At the r²SCAN+SOC level, electron carriers in CaLaNS (space group R3m, No. 160) shows a Seebeck coefficient at 600 K and a carrier concentration of 1e+18 cm⁻³ of -652 μV K⁻¹, a Seebeck coefficient at 600 K and a carrier concentration of 1e+19 cm⁻³ of -454 μV K⁻¹, a Seebeck coefficient at 600 K and a carrier concentration of 1e+20 cm⁻³ of -260 μV K⁻¹ and a Seebeck coefficient at 600 K and a carrier concentration of 1e+21 cm⁻³ of -96 μV K⁻¹. At the r²SCAN+SOC level, hole-type charge carriers in SrAl4O7 (strontium dialuminate) (space group C2/c, No. 15) shows a Seebeck coefficient at 600 K and a carrier concentration of 1e+18 cm⁻³ of 717 μV K⁻¹, a Seebeck coefficient at 600 K and a carrier concentration of 1e+19 cm⁻³ of 518 μV K⁻¹, a Seebeck coefficient at 600 K and a carrier concentration of 1e+20 cm⁻³ of 319 μV K⁻¹ and a Seebeck coefficient at 600 K and a carrier concentration of 1e+21 cm⁻³ of 107 μV K⁻¹. According to r²SCAN+SOC, hole-type charge carriers in ordered Mg0.4Cd0.6Se (space group I-4m2, No. 119) has a Seebeck coefficient at 600 K and a carrier concentration of 1e+18 cm⁻³ of 638 μV K⁻¹, a Seebeck coefficient at 600 K and a carrier concentration of 1e+19 cm⁻³ of 440 μV K⁻¹, a Seebeck coefficient at 600 K and a carrier concentration of 1e+20 cm⁻³ of 251 μV K⁻¹ and a Seebeck coefficient at 600 K and a carrier concentration of 1e+21 cm⁻³ of 102 μV K⁻¹. At the r²SCAN+SOC level, electron carriers in L11 silver antimony telluride (remark: The undoped crystal's own electrons and holes change the coefficient by 10 μV/K or more up to 10²⁰ per cm³ at 300 K, up to 10²¹ at 600 K and up to 10²¹ at 900 K, and the second set's often at heavier doping and lower temperature too. Those values, of which some even have their sign reversed, hang on the overlap, and on giving electrons and holes the same relaxation time. r2SCAN can close a real gap. HSE06 gives these bands no gap) shows a Seebeck coefficient at 600 K and a carrier concentration of 1e+18 cm⁻³ of 23 μV K⁻¹, a Seebeck coefficient at 600 K and a carrier concentration of 1e+19 cm⁻³ of 23 μV K⁻¹, a Seebeck coefficient at 600 K and a carrier concentration of 1e+20 cm⁻³ of 20 μV K⁻¹ and a Seebeck coefficient at 600 K and a carrier concentration of 1e+21 cm⁻³ of -31 μV K⁻¹. At the HSE06+SOC level, electron carriers in AgNb3O8 (space group Ibam, No. 72) shows a Seebeck coefficient at 600 K and a carrier concentration of 1e+18 cm⁻³ of -684 μV K⁻¹, a Seebeck coefficient at 600 K and a carrier concentration of 1e+19 cm⁻³ of -486 μV K⁻¹, a Seebeck coefficient at 600 K and a carrier concentration of 1e+20 cm⁻³ of -289 μV K⁻¹ and a Seebeck coefficient at 600 K and a carrier concentration of 1e+21 cm⁻³ of -107 μV K⁻¹. At the r²SCAN+SOC level, electrons in BaTi(AsO4)2 (space group C2/m) shows a Seebeck coefficient at 600 K and a carrier concentration of 1e+18 cm⁻³ of -666 μV K⁻¹, a Seebeck coefficient at 600 K and a carrier concentration of 1e+19 cm⁻³ of -468 μV K⁻¹, a Seebeck coefficient at 600 K and a carrier concentration of 1e+20 cm⁻³ of -271 μV K⁻¹ and a Seebeck coefficient at 600 K and a carrier concentration of 1e+21 cm⁻³ of -90 μV K⁻¹. According to HSE06+SOC, hole-type charge carriers in Ag2ZnO4 (space group I41/a, No. 88) has a Seebeck coefficient at 600 K and a carrier concentration of 1e+18 cm⁻³ of 791 μV K⁻¹, a Seebeck coefficient at 600 K and a carrier concentration of 1e+19 cm⁻³ of 592 μV K⁻¹, a Seebeck coefficient at 600 K and a carrier concentration of 1e+20 cm⁻³ of 394 μV K⁻¹ and a Seebeck coefficient at 600 K and a carrier concentration of 1e+21 cm⁻³ of 195 μV K⁻¹. According to HSE06+SOC, electrons in Cs2MgH4 (space group I4/mmm) has a Seebeck coefficient at 600 K and a carrier concentration of 1e+18 cm⁻³ of -608 μV K⁻¹, a Seebeck coefficient at 600 K and a carrier concentration of 1e+19 cm⁻³ of -411 μV K⁻¹, a Seebeck coefficient at 600 K and a carrier concentration of 1e+20 cm⁻³ of -224 μV K⁻¹ and a Seebeck coefficient at 600 K and a carrier concentration of 1e+21 cm⁻³ of -94 μV K⁻¹. At the r²SCAN+SOC level, electron carriers in GeAsTe3 (space group P-31m, No. 162) (remark: The undoped crystal's own electrons and holes change the coefficient by 10 μV/K or more up to 10¹⁸ per cm³ at 600 K and up to 10¹⁹ at 900 K, and the second set's often at heavier doping and lower temperature too. Those values hang on the gap, and on giving electrons and holes the same relaxation time. r2SCAN usually makes a gap too narrow. HSE06 gives these bands a gap of 0.53 eV) shows a Seebeck coefficient at 600 K and a carrier concentration of 1e+18 cm⁻³ of -254 μV K⁻¹, a Seebeck coefficient at 600 K and a carrier concentration of 1e+19 cm⁻³ of -251 μV K⁻¹, a Seebeck coefficient at 600 K and a carrier concentration of 1e+20 cm⁻³ of -134 μV K⁻¹ and a Seebeck coefficient at 600 K and a carrier concentration of 1e+21 cm⁻³ of -68 μV K⁻¹. According to r²SCAN+SOC, hole-type charge carriers in ordered Mg2.5Zn0.5N2 (space group Pmmn, No. 59) has a Seebeck coefficient at 600 K and a carrier concentration of 1e+18 cm⁻³ of 739 μV K⁻¹, a Seebeck coefficient at 600 K and a carrier concentration of 1e+19 cm⁻³ of 541 μV K⁻¹, a Seebeck coefficient at 600 K and a carrier concentration of 1e+20 cm⁻³ of 343 μV K⁻¹ and a Seebeck coefficient at 600 K and a carrier concentration of 1e+21 cm⁻³ of 150 μV K⁻¹. According to r²SCAN+SOC, electrons in anti-Ruddlesden–Popper Ca4As2O (space group I4/mmm) has a Seebeck coefficient at 600 K and a carrier concentration of 1e+18 cm⁻³ of -460 μV K⁻¹, a Seebeck coefficient at 600 K and a carrier concentration of 1e+19 cm⁻³ of -266 μV K⁻¹ and a Seebeck coefficient at 600 K and a carrier concentration of 1e+20 cm⁻³ of -106 μV K⁻¹. According to r²SCAN+SOC, hole-type charge carriers in Li3VO4·8H2O (space group P1, No. 1) (remark: The holes are so heavy that they may hop rather than move in bands, which the calculation assumes) has a Seebeck coefficient at 600 K and a carrier concentration of 1e+18 cm⁻³ of 841 μV K⁻¹, a Seebeck coefficient at 600 K and a carrier concentration of 1e+19 cm⁻³ of 643 μV K⁻¹, a Seebeck coefficient at 600 K and a carrier concentration of 1e+20 cm⁻³ of 444 μV K⁻¹ and a Seebeck coefficient at 600 K and a carrier concentration of 1e+21 cm⁻³ of 245 μV K⁻¹. According to r²SCAN+SOC, electron carriers in Y3CuSiS7 (space group P63, No. 173) has a Seebeck coefficient at 600 K and a carrier concentration of 1e+18 cm⁻³ of -605 μV K⁻¹, a Seebeck coefficient at 600 K and a carrier concentration of 1e+19 cm⁻³ of -408 μV K⁻¹, a Seebeck coefficient at 600 K and a carrier concentration of 1e+20 cm⁻³ of -214 μV K⁻¹ and a Seebeck coefficient at 600 K and a carrier concentration of 1e+21 cm⁻³ of -42 μV K⁻¹. At the r²SCAN+SOC level, electron carriers in Zn3V2O8 (zinc orthovanadate) (space group Cmce, No. 64) shows a Seebeck coefficient at 600 K and a carrier concentration of 1e+18 cm⁻³ of -803 μV K⁻¹, a Seebeck coefficient at 600 K and a carrier concentration of 1e+19 cm⁻³ of -605 μV K⁻¹, a Seebeck coefficient at 600 K and a carrier concentration of 1e+20 cm⁻³ of -406 μV K⁻¹ and a Seebeck coefficient at 600 K and a carrier concentration of 1e+21 cm⁻³ of -210 μV K⁻¹. According to HSE06+SOC, electron carriers in Cu2HgGeSe2S2 (space group Fmm2, No. 42) has a Seebeck coefficient at 600 K and a carrier concentration of 1e+18 cm⁻³ of -317 μV K⁻¹, a Seebeck coefficient at 600 K and a carrier concentration of 1e+19 cm⁻³ of -144 μV K⁻¹ and a Seebeck coefficient at 600 K and a carrier concentration of 1e+20 cm⁻³ of -67 μV K⁻¹. At the HSE06+SOC level, electron carriers in thortveitite-type scandium pyrogermanate shows a Seebeck coefficient at 600 K and a carrier concentration of 1e+18 cm⁻³ of -565 μV K⁻¹, a Seebeck coefficient at 600 K and a carrier concentration of 1e+19 cm⁻³ of -370 μV K⁻¹, a Seebeck coefficient at 600 K and a carrier concentration of 1e+20 cm⁻³ of -203 μV K⁻¹ and a Seebeck coefficient at 600 K and a carrier concentration of 1e+21 cm⁻³ of -106 μV K⁻¹.